Calculated properties

[DFT-r2SCAN] Fe3IrNi6 [P21/m]: density of states at the Fermi level = 0.68 per eV per atom
[DFT-r2SCAN] C5MgSc8 [C2/m]: absorption cross section per unit volume of a small sphere in water from 400 to 700 nm = 18 μm²/μm³, absorption cross section per unit volume of a small sphere in water from 700 to 1350 nm = 6.4 μm²/μm³
[r2SCAN+rVV10] NdBr3 [Cmcm]: m*e (∥ layers) = 1.1 mₑ, electron effective mass mn* (density of states) = 1.1 mₑ, effective density of states for electrons at room temperature = 2.9e+19 cm^-3, gap to the next-higher conduction band = 0.23 eV, mh = 1.0 mₑ, hole mass mh along the layers = 0.76 mₑ
[DFT-r2SCAN] β-PaH3 [Pm-3n]: total magnetic moment per atom = 0.41 μB per atom
[r2SCAN with spin–orbit coupling] Lu2(CN2)3 [R-3c], holes: S (300 K, doping 1e+18 cm⁻³) = 724 μV/K, S (300 K, doping 1e+19 cm⁻³) = 526 μV/K, S (300 K, doping 1e+20 cm⁻³) = 329 μV/K, S (300 K, doping 1e+21 cm⁻³) = 145 μV/K
[DFT-r2SCAN] pyrite-type GeN2, self-localized hole (remark: no self-trapped carrier was found): trapping energy E_trap = 0.00 eV
[r2SCAN+rVV10] NSSn2Sr6 [Fm-3m]: enthalpy of formation = -1.11 eV per atom
[MACE-MPA-0 (machine-learned potential)] Se5SnZn4 [I-4]: G_VRH = 7.26 GPa, E_VRH = 20.69 GPa, C11 = 53.58 GPa, C12 = 43.75 GPa, C13 = 40.35 GPa, C33 = 61.04 GPa